According to DFT (r2SCAN), ordered Bi₂Te₁.₅S₁.₅ (R3m) has an EPC constant λ at an n-type doping level of 0.05 electrons/atom (r2SCAN) of 0.48, a r2SCAN logarithmically averaged phonon energy ħω_log with 0.05 added electrons per atom of 6.8 meV, an anisotropic Tc at a doping of 0.05 electrons per atom (r2SCAN) of 0.7 K and a r2SCAN-calculated critical temperature for superconductivity at an electron doping level of 0.05 per atom of 0.6 K.